Calculated properties

According to r2SCAN+rVV10, Pm-3m TiRu(110) on top of I-43d Bi₄Si₃O₁₂(110) has a shortest distance across of 1.85 Å and an interface dipole of 0.405 eV.
According to r2SCAN+rVV10, Fd-3m TiW(110) [bcc (110)] on top of Pm-3m KMgH₃(110) has a shortest distance across of 1.85 Å and an interface dipole of 1.74 eV.
According to r2SCAN+rVV10, Fm-3m Au(111) on top of Fm-3m SrS(100) has a shortest distance across of 2.69 Å and an interface dipole of 2.00 eV.
According to r2SCAN+rVV10, Fm-3m Al(100) on Pca21 HfO2(100), fit 2 has a shortest distance across of 1.79 Å and an interface dipole of 0.406 eV.
According to r2SCAN+rVV10, Fd-3m YPt₂(111) on top of R3m Sb₂TeSe₂(0001) has a shortest distance across of 2.56 Å.
At the r2SCAN+rVV10 level, Cmcm ZrSi₂(010) on top of P-4m2 AlInAs₂(001) [zincblende (100)] shows a shortest distance across of 2.79 Å.
At the r2SCAN+rVV10 level, P-6m2 NbN(10-10) on top of Fm-3m LiH(100), fit 2 shows a shortest distance across of 2.72 Å and an interface dipole of 0.751 eV.
At the r2SCAN+rVV10 level, Pm-3m NbIr3(110) on I4/mmm Bi2O2Se(103) shows a shortest distance across of 2.06 Å.
According to r2SCAN+rVV10, Pm-3m SrTl(110) on top of Pna2₁ LiB₃O₅(100) has a shortest distance across of 2.42 Å and an interface dipole of 0.06 eV.
According to r2SCAN+rVV10, Fd-3m Si(111) on top of P3₁21 BiPO₄(0001) has a shortest distance across of 1.70 Å.
At the r2SCAN+rVV10 level, I4₁/amd YSi₂(101) on top of P6₃/mmc BaAgSb(10-12) shows a shortest distance across of 2.50 Å and an interface dipole of 0.30 eV.
At the r2SCAN+rVV10 level, I4/mcm Zr₂Si(001) on top of F-43m YPtSb(100) shows a shortest distance across of 2.70 Å and an interface dipole of 0.316 eV.
According to r2SCAN+rVV10, I4/mmm Mn₂Au(001) on top of P-1 HfZrO₄(001) [baddeleyite (001)] has a shortest distance across of 1.86 Å and an interface dipole of -0.12 eV.
According to r2SCAN+rVV10, P-3m1 CaMg₂Bi₂(0001) on top of Fd-3m ZnAl₂O₄(100) has a shortest distance across of 1.88 Å and an interface dipole of -1.17 eV.
According to r2SCAN+rVV10, P6₃/mmc Ti(0001) on top of I4/mmm Bi₂O₂Se(103) has a shortest distance across of 1.89 Å and an interface dipole of 0.529 eV.
At the r2SCAN+rVV10 level, Fm-3m Ag(100) on top of Pnma CaSc₂O₄(001) shows a shortest distance across of 2.20 Å and an interface dipole of 0.84 eV.
According to r2SCAN+rVV10, R-3m Bi(01-12) on P42/mnm ZnF2(100) has a shortest distance across of 2.99 Å and an interface dipole of -0.68 eV.
According to r2SCAN+rVV10, Pm-3m ScPt(110) on top of C2/c Ta₂O₅(110) has a shortest distance across of 2.09 Å and an interface dipole of 0.22 eV.
At the r2SCAN+rVV10 level, P-3m1 SiTe₂(10-10) on top of P6₃mc InN(10-10) shows a shortest distance across of 1.74 Å and an interface dipole of 0.18 eV.
According to r2SCAN+rVV10, Pm-3m LaPd₃(100) on top of I-4 Cu₂ZnGeTe₄(001) has a shortest distance across of 2.37 Å and an interface dipole of 0.26 eV.
According to r2SCAN+rVV10, I-42d ZnGeAs₂(100) on top of P-4m2 InGaP₂(001) [zincblende (100)], fit 3 has a shortest distance across of 2.32 Å.
According to r2SCAN+rVV10, P6₃/mmc RhTe(10-10) on top of I4₁md TaP(001) has a shortest distance across of 2.41 Å and a contact potential of 0.232 eV.
At the r2SCAN+rVV10 level, I4/mmm MoSi₂(101) on top of P4/mmm Ca₃BN₃(110) shows a shortest distance across of 1.75 Å and an interface dipole of 3.05 eV.
According to r2SCAN+rVV10, P-3m1 Sb2Te(0001) on Im-3m Ra(110) has a shortest distance across of 3.38 Å and a contact potential of 1.92 eV.